With r2SCAN+rVV10 with HSE06 band edges, we obtain for Hg vacancy in Hg2ZnSe3 [Cc] (site 4a at 0 0.08 0) (remark: further charges may be stable) a transition level above valence band (+2/0) of 0.02 eV, a transition level below conduction band (+2/0) of 0.56 eV, a transition level above valence band (0/-2) of 0.27 eV and a transition level below conduction band (0/-2) of 0.31 eV. With HSE06, we obtain for Sn on the Bi site (SnBi) in SrBi6O4(PO4)4 [P-1] (site 2i at 0.19 0.7 0.67) a transition level above valence band (+1/-1) of 2.37 eV and a transition level below conduction band (+1/-1) of 2.56 eV. With r2SCAN with HSE06 band edges, we obtain for Se on Cl's site in Hg2P3Cl [C2/c] a transition level above valence band (0/-1) of 0.32 eV and a transition level below conduction band (0/-1) of 1.43 eV. Calculations on a Si antisite on the Se site (SiSe) in olivine-type Ca2SiSe4 (site 8d at 0.17 0.54 0.26) with r2SCAN+rVV10 with HSE06 band edges (remark: further charges may be stable) yield a transition level above valence band (0/-1) of 2.34 eV, a transition level below conduction band (0/-1) of 1.12 eV, a transition level above valence band (-1/-2) of 3.02 eV and a transition level below conduction band (-1/-2) of 0.43 eV. Calculations on a Se monovacancy (VSe) in AgZn2GaSe4 [I-42m] with r2SCAN with HSE06 band edges yield a transition level above valence band (+2/0) of 0.71 eV and a transition level below conduction band (+2/0) of 1.13 eV. Calculations on Ag on the Zr site (AgZr) in zirconia [Pca2_1] with r2SCAN with HSE06 band edges yield a transition level above valence band (-1/-2) of 2.01 eV, a transition level below conduction band (-1/-2) of 3.48 eV, a transition level above valence band (-2/-3) of 2.90 eV and a transition level below conduction band (-2/-3) of 2.59 eV. Calculations on La on the Sr site (LaSr) in α-NaFeO2-type SrHfN2 [R-3m] with HSE06 yield a transition level above valence band (+1/0) of 1.19 eV and a transition level below conduction band (+1/0) of 0.00 eV. With r2SCAN with HSE06 band edges, we obtain for La on the Sr site (LaSr) in strontium metasilicate [Pm-3m] a transition level above valence band (+1/0) of 4.70 eV and a transition level below conduction band (+1/0) of 0.01 eV.